First-principles data

monoclinic Ag2CdSnSeS3 [Cm], substitutional Sr impurity at the Ag site, in the growth that favours it most / r2SCAN+rVV10 with HSE06 band edges / defect formation energy of the +1 charge state for EF at the valence band edge 0.54 eV / defect formation energy of the 0 charge state for EF at the valence band edge 1.65 eV / defect formation energy of the -1 charge state for EF at the valence band edge 3.23 eV
La4N2Te2S [C2/m], holes / HSE06 with spin–orbit coupling / maximum power factor per unit relaxation time (PF/τ) at 300 K 6.3 ×10¹⁰ W/(m K² s) / maximum power factor per unit relaxation time (PF/τ) at 600 K 18 ×10¹⁰ W/(m K² s) / maximum power factor per unit relaxation time (PF/τ) at 900 K 29 ×10¹⁰ W/(m K² s)
tetragonal Ni12AlSi3 [P4/mmm], +1.5% uniaxial strain along [001] / HSE06 / average DOS within approximately ±0.4 eV of the Fermi level 0.536 states/eV per atom / strain energy 0.992 meV per atom / applied uniaxial stress (σ > 0 for tension) 2.385 GPa
rhombohedral Zr2CrZn16 [R3m] / r2SCAN / ρ × λ (worst axis) 24.6 ×10⁻¹⁶ Ω m² / degree of spin polarization of the current -4 %
orthorhombic CrUO4 (chromium uranate) [Pbcn], at 600 K / r2SCAN+U / phonon thermal conductivity (κph) 5.1 W/(m K) / phonon thermal conductivity of the isotopically pure crystal 5.1 W/(m K) / lattice thermal conductivity κL for 100 nm grains 3.8 W/(m K) / lattice thermal diffusivity (D_lat) 1.6 mm²/s / volumetric heat capacity at constant volume 3.15 MJ/(m³ K) / heat-capacity-weighted anharmonic linewidth (% of frequency) 2.2
HfTi2Bi [P4/mmm] / r2SCAN / EFG tensor eigenvalue Vzz for Hf 22.8 ×10²¹ V/m² / electric field gradient asymmetry η at the hafnium nucleus 0.00 / modulus of the hafnium nuclear quadrupole coupling e²Qq/h 1860 MHz / highest NQR transition frequency for Hf 399 MHz / EFG tensor eigenvalue Vzz for Ti -2.19 ×10²¹ V/m² / electric field gradient asymmetry η at the titanium nucleus 0.00
orthorhombic Cs2PtSb2 [Cmcm] / r2SCAN+rVV10 / G-modulus 8.2 GPa / Young's modulus 21.4 GPa / negative ratio of transverse to axial strain 0.31 / mass per unit volume 6.10 g/cm3 / bulk modulus B 17.9 GPa / universal anisotropy index (5G_V/GR + KV/KR − 6) 0.77
monoclinic LiVMoO6 [Cm] / r2SCAN / r²SCAN bandgap excluding SOC 3.08 eV